Computed values

According to DFT-r2SCAN, LuCo2GeSi (space group P4/nmm) has a cell volume V of 144.4 Å³ and a number of atoms in the cell of 10.
According to DFT-r2SCAN, rhombohedral CaLa2Ir (space group R3m, rhombohedral) has a conventional cell volume (hexagonal axes) of 454.8 Å³ and a number of formula units Z of 3.
At the optB86b-vdW level, ScSe3 (space group P21/m) shows a cell volume V of 185.2 Å³, a number of formula units Z of 2 and a volume per atom of 23.15 Å³.
According to OFR2, cubic Cr3Co (space group Pm-3n, cubic) (remark: doubtful) has a unit-cell volume of 86.84 Å³, a number of formula units Z of 2 and a volume per atom of 10.86 Å³.